{"compound": "FeMgO₃", "space_group": "#62", "method": "r2SCAN+U", "E above hull [meV per atom]": 129, "DOS at E_F [per eV per atom]": 0.13, "Sommerfeld parameter γ from the bare DOS at E_F [mJ/(mol K²)]": 1.50, "mass per unit volume [g/cm3]": 4.49}
{"compound": "Ga3Sn", "space_group": "Cmcm", "method": "r2SCAN meta-GGA", "E above hull [meV per atom]": 153, "cohesive energy (E_coh) [eV/atom]": 2.79, "DOS at E_F [per eV per atom]": 0.42, "Sommerfeld parameter γ from the bare DOS at E_F [mJ/(mol K²)]": 3.96, "mass per unit volume [g/cm3]": 6.63, "heat of formation with spin-orbit effects included [eV/atom]": 0.155}
{"compound": "Pt₂RhTa", "space_group": "#139", "method": "r2SCAN meta-GGA", "E above hull [meV per atom]": 38, "cohesive energy (E_coh) [eV/atom]": 6.90, "DOS at E_F [per eV per atom]": 0.56, "Sommerfeld parameter γ from the bare DOS at E_F [mJ/(mol K²)]": 5.24, "mass per unit volume [g/cm3]": 18.42, "heat of formation with spin-orbit effects included [eV/atom]": -0.710}
{"compound": "Ir₂MoRh₆", "space_group": "#12", "method": "r2SCAN meta-GGA", "E above hull [meV per atom]": 31, "cohesive energy (E_coh) [eV/atom]": 5.96, "DOS at E_F [per eV per atom]": 0.91, "Sommerfeld parameter γ from the bare DOS at E_F [mJ/(mol K²)]": 19.26, "mass per unit volume [g/cm3]": 14.48, "heat of formation with spin-orbit effects included [eV/atom]": -0.128}
{"compound": "Ag₅InMg₇", "space_group": "#44", "method": "r2SCAN meta-GGA", "E above hull [meV per atom]": 71, "cohesive energy (E_coh) [eV/atom]": 2.33, "DOS at E_F [per eV per atom]": 0.24, "Sommerfeld parameter γ from the bare DOS at E_F [mJ/(mol K²)]": 7.3, "mass per unit volume [g/cm3]": 5.25}
{"compound": "GaY₂Zn₁₆", "space_group": "#160", "method": "r2SCAN meta-GGA", "E above hull [meV per atom]": 4, "cohesive energy (E_coh) [eV/atom]": 2.10, "DOS at E_F [per eV per atom]": 0.18, "Sommerfeld parameter γ from the bare DOS at E_F [mJ/(mol K²)]": 8.0, "mass per unit volume [g/cm3]": 7.28}
{"compound": "CoF₄O₂", "space_group": "#2", "method": "r2SCAN+U+rVV10", "E above hull [meV per atom]": 0.0, "DOS at E_F [per eV per atom]": 0.19, "Sommerfeld parameter γ from the bare DOS at E_F [mJ/(mol K²)]": 3.22, "mass per unit volume [g/cm3]": 3.22}
{"compound": "Mn₃Ni₂", "space_group": "#123", "method": "r2SCAN meta-GGA", "E above hull [meV per atom]": 0.0, "cohesive energy (E_coh) [eV/atom]": 4.03, "DOS at E_F [per eV per atom]": 0.39, "Sommerfeld parameter γ from the bare DOS at E_F [mJ/(mol K²)]": 4.60, "mass per unit volume [g/cm3]": 7.28}
{"compound": "Mn₂NiPt₉", "space_group": "#123", "method": "r2SCAN meta-GGA", "E above hull [meV per atom]": 10, "cohesive energy (E_coh) [eV/atom]": 5.55, "DOS at E_F [per eV per atom]": 0.90, "Sommerfeld parameter γ from the bare DOS at E_F [mJ/(mol K²)]": 25.4, "mass per unit volume [g/cm3]": 18.04, "heat of formation with spin-orbit effects included [eV/atom]": -0.350}
{"compound": "Au₂KSb₂U", "space_group": "#164", "method": "r2SCAN+rVV10", "E above hull [meV per atom]": 0.0, "cohesive energy (E_coh) [eV/atom]": 3.93, "DOS at E_F [per eV per atom]": 0.19, "Sommerfeld parameter γ from the bare DOS at E_F [mJ/(mol K²)]": 2.70, "mass per unit volume [g/cm3]": 9.02, "heat of formation with spin-orbit effects included [eV/atom]": -0.566}
{"compound": "Ba₂CuIn₆Ni", "space_group": "#166", "method": "r2SCAN meta-GGA", "E above hull [meV per atom]": 122, "cohesive energy (E_coh) [eV/atom]": 3.05, "DOS at E_F [per eV per atom]": 0.38, "Sommerfeld parameter γ from the bare DOS at E_F [mJ/(mol K²)]": 9.0, "mass per unit volume [g/cm3]": 6.71}
{"compound": "CaAu3Sb", "space_group": "P21/c", "method": "r2SCAN meta-GGA", "E above hull [meV per atom]": 78, "cohesive energy (E_coh) [eV/atom]": 3.46, "DOS at E_F [per eV per atom]": 0.33, "Sommerfeld parameter γ from the bare DOS at E_F [mJ/(mol K²)]": 3.95, "mass per unit volume [g/cm3]": 11.36, "heat of formation with spin-orbit effects included [eV/atom]": -0.473}
{"compound": "CCo₁₂Ge₄", "space_group": "#123", "method": "r2SCAN meta-GGA", "E above hull [meV per atom]": 132, "cohesive energy (E_coh) [eV/atom]": 4.61, "DOS at E_F [per eV per atom]": 0.60, "Sommerfeld parameter γ from the bare DOS at E_F [mJ/(mol K²)]": 24.0, "mass per unit volume [g/cm3]": 8.84}
{"compound": "As₃Cr₃Rb₂", "space_group": "#38", "method": "r2SCAN meta-GGA", "E above hull [meV per atom]": 10, "cohesive energy (E_coh) [eV/atom]": 3.01, "DOS at E_F [per eV per atom]": 0.22, "Sommerfeld parameter γ from the bare DOS at E_F [mJ/(mol K²)]": 4.08, "mass per unit volume [g/cm3]": 4.47}
{"compound": "Pd8CuBi2", "space_group": "C2/m", "method": "r2SCAN meta-GGA", "E above hull [meV per atom]": 33, "cohesive energy (E_coh) [eV/atom]": 3.93, "DOS at E_F [per eV per atom]": 0.47, "Sommerfeld parameter γ from the bare DOS at E_F [mJ/(mol K²)]": 12.1, "mass per unit volume [g/cm3]": 12.33, "heat of formation with spin-orbit effects included [eV/atom]": -0.134}
{"compound": "BLa₂Pd₆Sb", "space_group": "#166", "method": "r2SCAN meta-GGA", "E above hull [meV per atom]": 27, "cohesive energy (E_coh) [eV/atom]": 4.91, "DOS at E_F [per eV per atom]": 0.27, "Sommerfeld parameter γ from the bare DOS at E_F [mJ/(mol K²)]": 6.5, "mass per unit volume [g/cm3]": 8.95, "heat of formation with spin-orbit effects included [eV/atom]": -0.787}
{"compound": "La₂PPd₄Si₃", "space_group": "#99", "method": "r2SCAN meta-GGA", "E above hull [meV per atom]": 39, "cohesive energy (E_coh) [eV/atom]": 5.17, "DOS at E_F [per eV per atom]": 0.43, "Sommerfeld parameter γ from the bare DOS at E_F [mJ/(mol K²)]": 10.2, "mass per unit volume [g/cm3]": 7.50}
{"compound": "Ti5AlGe3", "space_group": "P63/mcm", "method": "r2SCAN meta-GGA", "E above hull [meV per atom]": 85, "cohesive energy (E_coh) [eV/atom]": 4.91, "DOS at E_F [per eV per atom]": 0.66, "Sommerfeld parameter γ from the bare DOS at E_F [mJ/(mol K²)]": 14.04, "mass per unit volume [g/cm3]": 5.71}
{"compound": "ZrIrGa5", "space_group": "P4/mmm", "method": "r2SCAN meta-GGA", "E above hull [meV per atom]": 5, "cohesive energy (E_coh) [eV/atom]": 4.37, "DOS at E_F [per eV per atom]": 0.34, "Sommerfeld parameter γ from the bare DOS at E_F [mJ/(mol K²)]": 5.67, "mass per unit volume [g/cm3]": 8.82, "heat of formation with spin-orbit effects included [eV/atom]": -0.510}
{"compound": "NbTiZn₆", "space_group": "#123", "method": "r2SCAN meta-GGA", "E above hull [meV per atom]": 3, "cohesive energy (E_coh) [eV/atom]": 2.70, "DOS at E_F [per eV per atom]": 0.40, "Sommerfeld parameter γ from the bare DOS at E_F [mJ/(mol K²)]": 7.60, "mass per unit volume [g/cm3]": 7.50}
{"compound": "Ag₂SbSiTe₄", "space_group": "#42", "method": "r2SCAN+rVV10", "E above hull [meV per atom]": 142, "cohesive energy (E_coh) [eV/atom]": 2.97, "DOS at E_F [per eV per atom]": 0.19, "Sommerfeld parameter γ from the bare DOS at E_F [mJ/(mol K²)]": 3.68, "mass per unit volume [g/cm3]": 5.75, "heat of formation with spin-orbit effects included [eV/atom]": 0.031}
{"compound": "B₂SbV₅", "space_group": "#140", "method": "r2SCAN meta-GGA", "E above hull [meV per atom]": 93, "cohesive energy (E_coh) [eV/atom]": 5.29, "DOS at E_F [per eV per atom]": 0.41, "Sommerfeld parameter γ from the bare DOS at E_F [mJ/(mol K²)]": 7.76, "mass per unit volume [g/cm3]": 6.72, "heat of formation with spin-orbit effects included [eV/atom]": -0.508}
{"compound": "Cu₄La₃P₄", "space_group": "#71", "method": "r2SCAN meta-GGA", "E above hull [meV per atom]": 77, "cohesive energy (E_coh) [eV/atom]": 4.69, "DOS at E_F [per eV per atom]": 0.46, "Sommerfeld parameter γ from the bare DOS at E_F [mJ/(mol K²)]": 11.9, "mass per unit volume [g/cm3]": 6.57}
{"compound": "CuLa₂Pt₃Sn₄", "space_group": "#115", "method": "r2SCAN meta-GGA", "E above hull [meV per atom]": 13, "cohesive energy (E_coh) [eV/atom]": 5.06, "DOS at E_F [per eV per atom]": 0.41, "Sommerfeld parameter γ from the bare DOS at E_F [mJ/(mol K²)]": 9.7, "mass per unit volume [g/cm3]": 10.36, "heat of formation with spin-orbit effects included [eV/atom]": -0.862}